First-principles data

gold monosulfide (AuS) [#14], temperature: 600, bands: hse06, carriers: holes, doping: 19 by perturbation theory (r2SCAN) → AMSET input high-frequency relative permittivity 15.6
GeSiTe3 [#147], temperature: 600, bands: hse06, carriers: electrons, doping: 19 by perturbation theory (r2SCAN) → AMSET input high-frequency relative permittivity 9.2
IrZnGa2 [#102], temperature: 600, bands: hse06, carriers: holes, doping: 19 by perturbation theory (r2SCAN) → AMSET input high-frequency relative permittivity 17.9
CdZnSb3As [#14] by perturbation theory (r2SCAN) → AMSET input high-frequency relative permittivity 13.3
NbSe2Cl2 [#2] by perturbation theory (r2SCAN) → AMSET input high-frequency relative permittivity 5.7
SnGeTe2 [P2/m] by perturbation theory (r2SCAN) → AMSET input high-frequency relative permittivity 16.7
KBiTe2 [R-3m], temperature: 600, bands: hse06, carriers: holes, doping: 19 by perturbation theory (r2SCAN) → AMSET input high-frequency relative permittivity 10.2
CuCd2AlS4 [#82], temperature: 600, bands: hse06, carriers: holes, doping: 19 by perturbation theory (r2SCAN) → AMSET input high-frequency relative permittivity 5.9